Calculated properties

Formula; Space group; Method; Result
PbPdF4; No. 140; r2SCAN; "conventional cell volume 375.1 Å³; number of formula units Z 4; volume per atom 15.63 Å³"
Ta8SbSe; No. 51; r2SCAN; "conventional cell volume 394.2 Å³; number of formula units Z 2"
BaAu2Ge; No. 119; r2SCAN; "conventional cell volume 214.5 Å³; number of formula units Z 2"
TaTiW2Mo2; I4/mmm; HSE06; conventional cell volume (24 atoms) 381.1 Å³
MgZn3S4; No. 115; WC; "conventional cell volume 160.1 Å³; number of formula units Z 1"
RuNiGe4; No. 166; PBEsol; conventional cell volume (hexagonal axes, Z = 3) 286.8 Å³
SnO2 (tin dioxide); No. 180; PBEsol; conventional cell volume (9 atoms) 204.0 Å³
RbNbS2; No. 187; r2SCAN; "conventional cell volume 84.77 Å³; number of formula units Z 1"
Sm3AgSiS7; No. 173; r2SCAN; "conventional cell volume 515.5 Å³; number of formula units Z 2; volume per atom 21.48 Å³"
LaNi3Be2; No. 191; r2SCAN; "conventional cell volume 77.70 Å³; number of formula units Z 1"
ZnSnO2; P4mm; rev-vdW-DF2; "conventional cell volume 69.01 Å³; number of formula units Z 1"
MgSnN2 (magnesium tin nitride); No. 156; PBE; "conventional cell volume 57.77 Å³; number of atoms in the cell 4"
LiH; Fm-3m; PET-OMat-S+D3(BJ) (machine-learned potential); "conventional cell volume (8 atoms) 57.89 Å³; volume per atom 7.236 Å³"
In2GaP2As; No. 156; r2SCAN; "conventional cell volume (Z = 1) 148.5 Å³; volume per atom 24.75 Å³"
C6H21BN3P; No. 9; PET-OMAD-S+D3(BJ) (machine-learned potential); "conventional cell volume 1011 Å³; number of formula units Z 4"
Fe2Ga; No. 164; LDA; conventional cell volume (3 atoms) 34.17 Å³
ordered Mg5Al1.5In0.5; No. 8; r2SCAN; conventional cell volume (28 atoms) 601.3 Å³
Ta7Ru; No. 229; HSE06; conventional cell volume (Z = 2) 277.2 Å³
Ca4BiBr5; C2/m; r2SCAN; "conventional cell volume 682.0 Å³; number of atoms in the cell 20; volume per atom 34.10 Å³"
LiCu2O3; Immm; r2SCAN+U+rVV10; "conventional cell volume (12 atoms) 104.2 Å³; volume per atom 8.680 Å³"
ZnSn3O4; No. 99; LDA; "conventional cell volume 129.1 Å³; number of formula units Z 1"
NbTe3I; No. 15; r2SCAN+rVV10; conventional cell volume (Z = 8) 1344 Å³
Ru3Mo4; No. 139; PBEsol; conventional cell volume (14 atoms) 206.2 Å³
YPt3Be2; No. 191; PBEsol; conventional cell volume (Z = 1) 87.90 Å³
LuInS3; No. 36; rev-vdW-DF2; "conventional cell volume 497.8 Å³; number of formula units Z 4; volume per atom 24.89 Å³"
PbZn3SeTe3; Pmm2; HSE06; conventional cell volume (8 atoms) 251.5 Å³
CsLiS; No. 166; HSE06; "conventional cell volume (hexagonal axes, 18 atoms) 582.4 Å³; volume per atom 32.35 Å³"
CaIn2; No. 194; rSCAN; "conventional cell volume 162.6 Å³; number of atoms in the cell 6"
Na2Au2TeSe; Amm2; vdW-DF; "conventional cell volume 326.6 Å³; number of formula units Z 2; volume per atom 27.22 Å³"
Ti8MnWCo2; No. 12; r2SCAN; "conventional cell volume 353.8 Å³; number of atoms in the cell 24"
Cd3HgSe3Te; P3m1; PET-OMAD-S (machine-learned potential); "conventional cell volume 238.0 Å³; number of atoms in the cell 8"
CuPS3; No. 136; r2SCAN; "conventional cell volume (20 atoms) 419.9 Å³; volume per atom 20.99 Å³"